DFT results

Within PET-OMat-S (machine-learned potential), WHfO5 in Pc, No. 7 (remark: doubtful) is found to have a unit cell volume of 199.7 Å³ and a number of formula units Z of 2.
Within DFT (LDA), Pd in Fm-3m is found to have a volume of the unit cell of 56.33 Å³ and a number of atoms in the cell of 4.
Within r²SCAN+rVV10, Ge5C2F2 in P-1 is found to have a cell volume V of 1282 Å³ and a number of atoms in the cell of 72.
Sn3GeTe4 in P2/c, No. 13 was studied in DFT-r2SCAN, where its volume of the conventional unit cell equals 501.4 Å³ and its number of atoms in the cell equals 16.
Within DFT-r2SCAN, Ag2Rb2F13 in C2, No. 5 is found to have a unit-cell volume of 557.6 Å³ and a number of atoms in the cell of 34.
Within PET-OMat-S (machine-learned potential), Ba3As2S8 in P-3m1, No. 164 is found to have a unit cell volume (Z = 1) of 362.9 Å³.
Within PET-OMat-S (machine-learned potential), Ni2ZnO4 in I4_1/a, No. 88 is found to have a unit cell volume (Z = 4) of 286.0 Å³.
TaLiN2 in R-3m, No. 166 was studied in PET-OMat-S (machine-learned potential), where its unit cell volume (hexagonal axes, 12 atoms) equals 152.0 Å³.
Within DFT-HSE06, HgFr2F2Cl2 in I4/mmm, No. 139 is found to have a conventional cell volume of 417.4 Å³ and a number of formula units Z of 2.
TbRbSe2 in R-3m, No. 166 was studied in optB88-vdW, where its conventional cell volume (hexagonal axes, 12 atoms) equals 368.2 Å³.
indium monotelluride-I was studied in PET-OMat-S (machine-learned potential), where its unit cell volume (16 atoms) equals 540.6 Å³.
Ti2VAl2 in Amm2 was studied in DFT-r2SCAN, where its volume of the unit cell (10 atoms) equals 156.2 Å³ and its volume per atom equals 15.62 Å³.
AuBr (gold(I) bromide) in P4_2/ncm, No. 138 was studied in DFT (LDA), where its volume of the conventional unit cell equals 203.6 Å³, its number of formula units Z equals 4 and its volume per atom equals 25.45 Å³.
Within DFT-r2SCAN, Al3RhSc3Si2 in P-62m, No. 189 is found to have a volume of the unit cell (9 atoms) of 152.6 Å³.
WMo2CrC4 in Pmm2 was studied in DFT-PBEsol, where its unit cell volume (Z = 1) equals 77.92 Å³.
AuBe7Zn8S16 in P1, No. 1 was studied in DFT-r2SCAN, where its unit cell volume (Z = 1) equals 557.8 Å³.